Simulation summary

crystal; space group; functional; result
ZnCd3As4P4; P1; DFT (PBEsol); "volume of the conventional unit cell 264.9 Å³; number of formula units Z 1"
YAg6Al6; Immm; DFT (r2SCAN); "cell volume 458.9 Å³; number of atoms in the cell 26"
Gd3Y5O12; P1; DFT (r2SCAN); cell volume V (40 atoms) 609.2 Å³
Mn13Ge2I24; P-3; r2SCAN+U+rVV10; "unit cell volume 1292 Å³; number of formula units Z 1"
KNa2P3O9; P-1; DFT (r2SCAN); "cell volume V 397.8 Å³; number of formula units Z 2; volume per atom 13.26 Å³"
LuNi3Cu2; P6/mmm; hybrid DFT (HSE06); volume of the conventional unit cell (Z = 1) 81.62 Å³
rock-salt TbN; -; optB88-vdW; "unit-cell volume 120.1 Å³; number of atoms in the cell 8"
ZnPt2In3; R3m; DFT (PBE); conventional cell volume (hexagonal axes, Z = 3) 387.8 Å³
SnSiSe3; Ibam; rev-vdW-DF2; "conventional cell volume 1186 Å³; number of atoms in the cell 40"
Zn2Ta3O8; C2/m; DFT (LDA); "unit cell volume 300.8 Å³; number of formula units Z 2"
ZrNiCuSi2; I-4m2; r2SCAN+rVV10; unit cell volume (10 atoms) 137.6 Å³
TiV6Mo5; Cmmm; DFT (PBEsol); "cell volume V (Z = 2) 337.5 Å³; volume per atom 14.06 Å³"
LaYMg2Cd4; P4/mmm; DFT (r2SCAN); "volume of the unit cell 194.3 Å³; number of formula units Z 1"
Ba4Bi2Te; I-42d; r2SCAN+rVV10; "cell volume V 1172 Å³; number of atoms in the cell 28"
Ir2ZnSi; P4/mmm; DFT (r2SCAN); "volume of the unit cell 53.35 Å³; number of formula units Z 1"
TaPtAl; Imma; optPBE-vdW; "volume of the conventional unit cell 191.1 Å³; number of formula units Z 4"
KLiMn3O7; Fmmm; PBE+U; cell volume (96 atoms) 1049 Å³
K2Sc2ZrTe6; C2/m; r2SCAN+rVV10; "cell volume (Z = 2) 748.4 Å³; volume per atom 34.02 Å³"
MgSc2O4; I4/mmm; DFT (PBEsol); "unit cell volume 150.4 Å³; number of atoms in the cell 14; volume per atom 10.74 Å³"
Mn4PdPtNi4; P4/m; r2SCAN+rVV10; "volume of the unit cell 127.3 Å³; number of formula units Z 1"
Cs2IBr; P4/mmm; PBEsol+D3; "volume of the conventional unit cell 167.6 Å³; number of formula units Z 1"
Fe2PtNi6; C2/m; MACE-MPA-0 (machine-learned potential); "cell volume V 211.9 Å³; number of formula units Z 2"
HgZn3S2Se2; Cmm2; r2SCAN-L; "cell volume V 366.1 Å³; number of formula units Z 2"
ZnSnP4O12; C2/c; DFT (r2SCAN); "conventional cell volume 943.9 Å³; number of atoms in the cell 72"